Computed values

crystal  symmetry  system  method  remark  result
NbMoN2  P-6m2  -  PET-OMat-S (machine-learned potential)  without LO-TO splitting  highest-frequency Γ mode without LO–TO splitting 609 cm⁻¹
LiTl(IO3)4  P-1  -  r2SCAN+rVV10  -  E_form -0.61 eV atom⁻¹
IrPdCuSn  F-43m  -  r2SCAN  -  N(EF) with SOC 0.47 per eV per atom
CuCdGaS3  Cm  (001) in-plane biaxial strain of -1.5%  HSE06  -  calculated energy band gap 1.46 eV
Im-3m Fe(100) on C2/c Ba2ZnO3(001)  -  -  r2SCAN+rVV10 with HSE06 band edges  this method failed a lab check: a barrier's change between two metals on one substrate  electron Schottky barrier 1.15 eV; hole Schottky barrier 3.32 eV
C6H5N3  P2_1/m  -  r2SCAN+rVV10  -  electron effective mass 6.80 m₀
ordered LiSn0.5Si0.5S2  I-42m  -  G₀W₀@r2SCAN, with spin-orbit coupling where it matters, averaged at 300 K, over all directions  -  direction-averaged hole mass from G0W0 0.626 m₀
VCoIr6  P4/mmm  -  r2SCAN  -  minimum Co–Ir interatomic distance 2.69 angstrom; first-neighbor distance r(Ir–Ir) 2.69 angstrom; minimum V–Ir interatomic distance 2.69 angstrom
PbPdP2O7  Pnma  -  r2SCAN  -  C11 118 GPa; C12 46.5 GPa; C13 29.4 GPa; C22 70.5 GPa; C23 21.1 GPa; C33 78.0 GPa
SrGeN2  P2_1/c  -  r2SCAN  -  hull distance 30 meV per atom; atomisation energy per atom 4.52 eV atom⁻¹; crystal density 5.14 g/cm³
LiCmPo2  R-3m  -  r2SCAN+rVV10  -  VB1–VB2 splitting in the spin channel of the VBM 0.00 eV
tin dichloride difluoride (SnCl2F2)  C2/c  -  HSE06  -  calculated smallest direct band-gap energy Eg,dir 4.41 eV; calculated E_gap with SO coupling 4.23 eV
SrPb5Te6  C2/m  -  MS1  -  hole effective mass (harmonic mean over directions) 0.205 m₀
Rb3Mg2PaO6  C2/m  -  r2SCAN  -  hull distance 126 meV per atom; atomisation energy per atom 5.04 eV atom⁻¹; crystal density 5.72 g/cm³; DFT+SOC formation energy -2.625 eV atom⁻¹
Ba8Al10O5(BO3)12  P-1  nitrogen-for-oxygen substitution, most favourable growth environment for this defect, position 2i, (x, y, z) = (0.2, 0.85, 0.33)  r2SCAN with HSE06 band edges  further charges may be stable  E_form (EF at midgap) 2.13 eV
MgAgAs-type ScAuSn  -  antimony-for-tin substitution, under the most favorable growth conditions for the defect  r2SCAN with HSE06 band edges  -  ΔEf(q = +1) with the Fermi energy at the VBM -0.08 eV; ΔEf(q = 0) with the Fermi energy at the VBM 0.21 eV
FeRu2RhAl5  Cmcm  double counting: fixed, bands: r2scan, kelvin: 600  r2SCAN+DMFT at 600 K with a fixed double counting  -  relative DMFT spectral weight of the magnetic ions at the poorer gap edge (taken as 0 for no gap or a gap set by a wide band) 0.00 %
K2ThNpO6  Fm-3m  -  r2SCAN  -  minimum Np–O interatomic distance 2.07 angstrom; minimum Th–O interatomic distance 2.30 angstrom; minimum K–O interatomic distance 3.09 angstrom
HgCo2Cl6  C2/c  -  r2SCAN+U+rVV10  -  antiferromagnetic ordering temperature 17 K; mean-field transition temperature TMF 42 K; Weiss constant θ -42 K; magnon bandwidth 7.4 meV; maximum spin wave speed c_max 3.4 km/s; smallest spin wave velocity 1.4 km/s
NaMnBi  P4/nmm  -  r2SCAN+rVV10  -  total magnetic moment per atom 0.00 μ_B/atom
La5AgTi2O7S5  Pnma  -  r2SCAN  -  n(Ti 3d) per atom summed over filled states 2.0; occupied Ti 3d band center relative to the valence band maximum -4.08 eV; n(O 2p) per atom summed over filled states 4.8; occupied O 2p band center relative to the valence band maximum -3.44 eV; n(S 3p) per atom summed over filled states 4.7; occupied S 3p band center relative to the valence band maximum -1.74 eV
RaMnO2  P3121  -  r2SCAN with spin–orbit coupling  -  magnetic anisotropy energy density 0.12 MJ/m³; magnetocrystalline anisotropy (MCA) 0.054 meV per magnetic atom
PbSi4C  Imm2  ε_[010] = -3.6%, uniaxial  optB88-vdW  -  calculated energy band gap 0.00 eV
Ni5Si  Pmmn  (010) surface, 10.9 Å film  r2SCAN  -  total magnetic moment per atom 0.35 μ_B/atom
Ge  -  Zn migration by the interstitial mechanism, diamond-cubic, charge +2  RPA+ on HSE06's orbitals  The program warned of gap_may_close  energy barrier for migration in three dimensions 0.24 eV
Ge2SiSe4  P2_1/c  -  r2SCAN+rVV10  -  average net Bader charge per Ge atom 0.73 e; average net Bader charge per Si atom 2.22 e; average net Bader charge per Se atom -0.92 e
Pu2SeF4  R-3m  -  r2SCAN shifted to the HSE06 gap  -  calculated absorption onset energy minus bandgap 0.03 eV; energy at which direct absorption first reaches 10 per micrometre 2.81 eV; coefficient of direct absorption for 589 nm light 0.00 per μm; η_max of an ideal 0.5 μm thick solar cell (direct transitions only) 13.6 %
Bi6ZnO8(SO4)2  C2  -  r2SCAN shifted to the HSE06 gap  -  refractive index extrapolated to infinite wavelength 2.07; ε∞ 4.27; 589 nm refractive index 2.12; Δn(λ → ∞) 0.105; double refraction for 589 nm light 0.117; Vd 29
Y3Al3V2O12  Ia-3d  -  HSE06  -  E_form -3.32 eV atom⁻¹
Ni3Pd  I4/mmm  -  r2SCAN  -  electric field gradient Vzz at Pd -0.56 ×10²¹ V/m²; quadrupole asymmetry parameter for palladium 0.00; abs(CQ) for Pd 8.89 MHz; highest NQR transition frequency for Pd 2.67 MHz
LaHfRh  P4/nmm  -  r2SCAN  -  intraband plasma frequency 4.41 eV; Fermi velocity vF (rms) 4.27 ×10⁵ m/s; ρ0λ product 11.3 ×10⁻¹⁶ Ω m²; lowest free-carrier plasma energy 4.04 eV; ħω_p (max) 5.07 eV; ρ0λ along the best axis 9.26 ×10⁻¹⁶ Ω m²
manganous phosphate (Mn3(PO4)2)  P2_1/c  -  r2SCAN+U shifted to the HSE06 gap  -  refractive index nb at 589 nm 1.70; index of refraction at 27° to the a-axis for a wavelength of 589 nm 1.71; principal index of refraction at λ = 589 nm with vibration direction 53° from c 1.73